Calculated properties

r²SCAN gives the (100) surface of Y5Cu3 (space group P4/mmm) (ending in half a plane of Y2Cu2 over Y3Cu) an outward relaxation of surface Y atoms relative to the slab center of -0.33 Å and an outward relaxation of surface Cu atoms relative to the slab center of -0.32 Å.
r²SCAN predicts that the AsLiYb (101) surface (space group Pnma, No. 62) (top layer Li, then As) has an outward relaxation of surface Li atoms relative to the slab center of -0.02 Å.